Simulation summary

cubic Cu6LuO8I (space group Fm-3m) / DFT-r2SCAN / I 5p orbital occupancy per atom: 5.6 / DOS-weighted average of E − E_F over occupied I 5p states: -2.43 eV / O 2p orbital occupancy per atom: 5.0 / DOS-weighted average of E − E_F over occupied O 2p states: -4.18 eV
monoclinic VSbSe (space group C2/m) / r2SCAN+rVV10 / Se 4p orbital occupancy per atom: 4.4 / DOS-weighted average of E − E_F over occupied Se 4p states: -3.70 eV
Ti5Ru4Cu (space group P4/mmm) / DFT-r2SCAN / Ti 3d orbital occupancy per atom: 2.8 / DOS-weighted average of E − E_F over occupied Ti 3d states: -2.51 eV / Ru 4d orbital occupancy per atom: 7.4 / DOS-weighted average of E − E_F over occupied Ru 4d states: -3.01 eV / Cu 3d orbital occupancy per atom: 9.6 / DOS-weighted average of E − E_F over occupied Cu 3d states: -3.44 eV
monoclinic Zn2Ir4Ba3 (space group C2/m) / DFT-r2SCAN / Ba 5p orbital occupancy per atom: 6.0 / DOS-weighted average of E − E_F over occupied Ba 5p states: -13.93 eV / Ir 5d orbital occupancy per atom: 8.3 / DOS-weighted average of E − E_F over occupied Ir 5d states: -2.69 eV / Zn 3d orbital occupancy per atom: 10 / DOS-weighted average of E − E_F over occupied Zn 3d states: -7.48 eV
BaInGa2Ge (space group Imm2) / DFT-r2SCAN / Ba 5p orbital occupancy per atom: 5.9 / DOS-weighted average of E − E_F over occupied Ba 5p states: -14.32 eV / In 5s orbital occupancy per atom: 1.2 / DOS-weighted average of E − E_F over occupied In 5s states: -5.85 eV / In 5p orbital occupancy per atom: 2.0 / DOS-weighted average of E − E_F over occupied In 5p states: -4.02 eV
cubic Mg23Ba6 (space group Fm-3m) / DFT-r2SCAN / Ba 5p orbital occupancy per atom: 6.0 / DOS-weighted average of E − E_F over occupied Ba 5p states: -14.08 eV
tetragonal ordered V2In0.5Al0.5 (space group P4/mmm) / DFT-r2SCAN / V 3d orbital occupancy per atom: 4.0 / DOS-weighted average of E − E_F over occupied V 3d states: -1.22 eV / In 5s orbital occupancy per atom: 1.1 / DOS-weighted average of E − E_F over occupied In 5s states: -6.12 eV / In 5p orbital occupancy per atom: 2.5 / DOS-weighted average of E − E_F over occupied In 5p states: -2.86 eV
orthorhombic Ni4Hf3Ge4 (space group Immm) / DFT-r2SCAN / Ge 4p orbital occupancy per atom: 3.2 / DOS-weighted average of E − E_F over occupied Ge 4p states: -4.05 eV
orthorhombic Sn3FeY (space group Amm2) / DFT-r2SCAN / Y 4d orbital occupancy per atom: 2.2 / DOS-weighted average of E − E_F over occupied Y 4d states: -2.24 eV / Fe 3d orbital occupancy per atom: 6.8 / DOS-weighted average of E − E_F over occupied Fe 3d states: -2.64 eV / Sn 5s orbital occupancy per atom: 1.5 / DOS-weighted average of E − E_F over occupied Sn 5s states: -7.42 eV
C15H13N3O3 (space group P-1) / r2SCAN+rVV10 / N 2p orbital occupancy per atom: 2.6 / centre of gravity of the occupied N 2p states with respect to the top of the valence band: -5.77 eV
La2Zn3In3 (space group Pmmm) / DFT-r2SCAN / La 5d orbital occupancy per atom: 2.8 / DOS-weighted average of E − E_F over occupied La 5d states: -1.79 eV / La 4f orbital occupancy per atom: 0.1 / DOS-weighted average of E − E_F over occupied La 4f states: -1.34 eV / Zn 3d orbital occupancy per atom: 10 / DOS-weighted average of E − E_F over occupied Zn 3d states: -7.16 eV
La8Ir3Te4S (space group R-3m) / r2SCAN+rVV10 / Te 5s orbital occupancy per atom: 1.6 / DOS-weighted average of E − E_F over occupied Te 5s states: -11.54 eV / Te 5p orbital occupancy per atom: 4.5 / DOS-weighted average of E − E_F over occupied Te 5p states: -3.21 eV / S 3p orbital occupancy per atom: 4.6 / DOS-weighted average of E − E_F over occupied S 3p states: -4.47 eV